Computed values

r2SCAN gives Rb₂Y₂PtO₆ (C2/m) a r2SCAN gap without the coupling of 2.70 eV.
r2SCAN gives Ba₂AgIn₃Ge₄ (P4̄m2) an electrons per atom (filled shells, Ba 5p) of 6.0, a band centre from the Fermi level (filled shells, Ba 5p) of -14.23 eV, an electrons per atom (filled shells, Ag 4d) of 9.8, a band centre from the Fermi level (filled shells, Ag 4d) of -4.81 eV, an electrons per atom (filled shells, In 5s) of 1.1 and a band centre from the Fermi level (filled shells, In 5s) of -6.29 eV.
r2SCAN predicts that CrTa2O6 (P42/mnm) has an energy above hull of 16 meV/atom, a cohesive energy of 6.90 eV/atom, a density of 8.44 g/cm³ and a formation energy with spin-orbit coupling of -2.843 eV/atom.
PBEsol predicts that InGaAl₃As₅ (Imm2) (on the lattice of InGaAl3P5) has a calculated smallest direct gap of 1.120 eV.
r2SCAN gives MgTa2O6 (P321) (at 300 K) a cubic forces at classical thermal displacements percent of harmonic of 14, a four phonon percent of heat carrying phonons scattering of 4 and a tunnelling percent of conductivity of 8.
r2SCAN gives Mg2OSe (Pmmn) a vibrational free energy (50 K) of 52 meV/atom, a vibrational free energy (100 K) of 50 meV/atom, a vibrational free energy (200 K) of 39 meV/atom, a vibrational free energy (298 K) of 19 meV/atom, a vibrational free energy (600 K) of -81 meV/atom and a vibrational free energy (1000 K) of -272 meV/atom.
r2SCAN gives La7In (Fm-3m) a permittivity at 633 nm (ε1) of -19 and a permittivity at 633 nm (ε2) of 25.
CCSD(T) embedded in RPA+ gives diffusion of interstitial As in diamond-cubic germanium (charge state +1) (remark: The program warned of gap_may_close) a migration barrier (in all three dimensions) of 0.18 eV.
GW (G₀W₀@r2SCAN) gives La2Zr2O7 (Fd-3m) a calculated least direct gap of 6.05 eV, a quasiparticle weight at valence top of 0.77, a quasiparticle weight at conduction bottom of 0.81, a calculated band gap with spin-orbit coupling of 6.02 eV and a calculated least direct gap with spin-orbit coupling of 6.02 eV.
r2SCAN+U gives Ce₆TaO₁₂ (R3̄) a magnetisation of 0.20 T and a spin polarisation at Fermi level of 100 %.
r2SCAN shifted to the HSE06 gap predicts that Sr3Cu3(PO4)4 (C2/c) has a refractive index at long wavelengths of 1.67, an electronic permittivity of 2.80, a refractive index at 589 nm of 1.70, a birefringence at long wavelengths of 0.048, a birefringence at 589 nm of 0.056 and a Abbe number of 37.
r2SCAN gives NZP-type SrTi₄(PO₄)₆ a hole Frohlich coupling of 12.8 and a mean longitudinal polar phonon of 75 meV.